| crystal | case | functional | volume [Å³/atom] |
|---|---|---|---|
| MAX-phase Ti2AlN | (11-20) biaxial strain, ε = -0.75% | MACE-MPA-0 (machine-learned potential) | 13.0 |